With GGA-PBEsol, we obtain for FePd4CoPt3 in Cm a cell volume V (Z = 2) of 253.4 Å³.
With PET-OMAD-S (machine-learned potential), we obtain for CuGe2P3 in Imm2 a unit cell volume (Z = 2) of 227.6 Å³.
Calculations on Rb2Na2Sn2Sb2BrCl in R3m with HSE06+D3 yield a cell volume (hexagonal axes) of 942.0 Å³, a number of formula units Z of 3 and a volume per atom of 31.40 Å³.
With GGA-PBEsol, we obtain for KFeTe2 in C2/c a volume of the unit cell (Z = 4) of 490.3 Å³.
With HSE, we obtain for Rb4KF5 in I4/m a unit cell volume of 446.1 Å³ and a number of atoms in the cell of 20.
With GGA-PBEsol, we obtain for HfRh in Pm-3m a conventional cell volume (Z = 1) of 33.78 Å³ and a volume per atom of 16.89 Å³.
With r²SCAN, we obtain for CsRbCd2Sb2 in P4mm a cell volume V (6 atoms) of 216.4 Å³ and a volume per atom of 36.07 Å³.
Calculations on TaMo2 in P-3m1 with r²SCAN yield a conventional cell volume of 49.16 Å³ and a number of atoms in the cell of 3.
With BEEF-vdW, we obtain for NbRh3 in P63/mmc a unit cell volume (Z = 2) of 119.3 Å³.
With r²SCAN, we obtain for Sr2Rh3IrGa4 in P-4m2 a unit cell volume (10 atoms) of 190.2 Å³.
With PET-OMAD-S (machine-learned potential), we obtain for defect chalcopyrite zinc thiogallate a volume of the conventional unit cell of 285.7 Å³ and a number of atoms in the cell of 14.
Calculations on HgIn2GeN4 in I-42m with r²SCAN yield a conventional cell volume (16 atoms) of 232.5 Å³ and a volume per atom of 14.53 Å³.
Calculations on orthorhombic cesium lead tribromide in Pnma with GGA-PBEsol yield a volume of the conventional unit cell of 734.5 Å³ and a number of atoms in the cell of 20.
Calculations on Mg3Zn3Ga4N8 in C2 with GGA-PBEsol yield a cell volume V of 421.9 Å³ and a number of formula units Z of 2.
With HSE, we obtain for Pb5C2Ge3 in Cm a unit-cell volume of 514.3 Å³ and a number of formula units Z of 2.
Calculations on Y3Sc2AlN6 in P4/mmm with r²SCAN yield a cell volume of 153.5 Å³, a number of formula units Z of 1 and a volume per atom of 12.79 Å³.